[PBEsol+DMFT] Nb3W2Mo intermetallic (Amm2): γ = 9.498 mJ/(mol K²)
[PBEsol+DMFT] Rh4NiCu intermetallic (P3m1): γ = 44.130 mJ/(mol K²)
[PBEsol+DMFT] NaTi2O4 (sodium titanium oxide) (Fd-3m): γ = 12.915 mJ/(mol K²)
[PBEsol+DMFT] Pt3Pd2In intermetallic (Fddd): γ = 8.748 mJ/(mol K²)
[PBEsol+DMFT] Sc2Co3Al (P63/mmc), (10-10) surface, 8.7 Å film: γ = 23.532 mJ/(mol K²)
[PBEsol+DMFT] YCoMn intermetallic (Pmma): γ = 14.604 mJ/(mol K²)
[PBEsol+DMFT] Nb2SiC (P63/mmc): γ = 3.272 mJ/(mol K²)
[PBEsol+DMFT] ScNiSi (scandium nickel silicide) (P-62m), at the lattice parameters of ScNiAl: γ = 2.883 mJ/(mol K²)